DFT results

Formula  Space group  Functional  Largest longitudinal piezoelectric stress constant [C/m²]  max. longitudinal piezo coefficient d [pC/N]  Maximum shear piezoelectric charge constant [pC/N]  Absolute hydrostatic piezoelectric constant d$_{h}$ [pC/N]  Maximum g$_{33}$ over all directions [mV m/N]  Maximum k_t² [%]
PtSnTe  P2$_{1}$3, cubic  DFT (r2SCAN)  0.10  1.0  1.7  0.0  3.0  0.0